Computed values

With optB86b-vdW, we obtain for (H3O)I·H2O (P1) a volume of the conventional unit cell of 115.0 Å³, a number of formula units Z of 1 and a volume per atom of 14.38 Å³.